| crystal | symmetry | method | result |
|---|---|---|---|
| rhombohedral URb₂Te₃O₁₂ | R-3m | r2SCAN | nearest neighbours (Te–O) 1.93 Å; nearest neighbours (U–O) 2.15 Å; nearest neighbours (Rb–O) 3.18 Å |
| cubic cadmium iridium selenide (CdIr₂Se₄) | Fd-3m | r2SCAN | nearest neighbours (Ir–Se) 2.50 Å; nearest neighbours (Cd–Se) 2.66 Å |
| Ba4Eu4Zn3PtO15 | P63mc | r2SCAN | nearest neighbours (Zn–O) 1.92 Å; nearest neighbours (Pt–O) 1.99 Å; nearest neighbours (Eu–O) 2.31 Å; nearest neighbours (Ba–O) 2.73 Å |
| tetragonal FeSr₃O₄F | I4/mcm | r²SCAN+U | nearest neighbours (Fe–O) 1.88 Å; nearest neighbours (Sr–O) 2.42 Å; nearest neighbours (Sr–F) 2.53 Å |
| monoclinic Ba₃Au₄Zn₇ intermetallic | C2/m | r2SCAN | nearest neighbours (Zn–Zn) 2.48 Å; nearest neighbours (Au–Zn) 2.67 Å; nearest neighbours (Ba–Zn) 3.20 Å; nearest neighbours (Ba–Au) 3.26 Å |
| monoclinic hafnium titanium palladium arsenide (Hf₂TiPd₄As₄) | Pm | r2SCAN | nearest neighbours (Pd–As) 2.46 Å; nearest neighbours (Hf–As) 2.63 Å; nearest neighbours (Ti–As) 2.68 Å |
| monoclinic TlSeS | C2 | r²SCAN+rVV10 | nearest neighbours (S–S) 2.06 Å; nearest neighbours (Se–S) 2.27 Å; nearest neighbours (Tl–S) 3.20 Å |
| orthorhombic Hf₃Fe₂Ga₆ intermetallic | Pmmn | r2SCAN | nearest neighbours (Fe–Ga) 2.48 Å; nearest neighbours (Ga–Ga) 2.54 Å; nearest neighbours (Hf–Ga) 2.71 Å |
| Ga-1212 (GaCu₂YSr₂O₇) | - | r2SCAN | nearest neighbours (Ga–O) 1.83 Å; nearest neighbours (Cu–O) 1.92 Å; nearest neighbours (Y–O) 2.36 Å; nearest neighbours (Sr–O) 2.46 Å |
| tetragonal YVPt₆ intermetallic | P4/mmm | r2SCAN | nearest neighbours (Pt–Pt) 2.74 Å; nearest neighbours (V–Pt) 2.74 Å; nearest neighbours (Y–Pt) 2.82 Å |
| orthorhombic LaCoSn₂ intermetallic | Pnma | r2SCAN | nearest neighbours (Co–Sn) 2.53 Å; nearest neighbours (La–Co) 3.26 Å |
| tetragonal ordered ZrIn₀.₅Al₀.₅ | P4/mmm | r2SCAN | nearest neighbours (Zr–Al) 2.96 Å; nearest neighbours (In–In) 3.07 Å |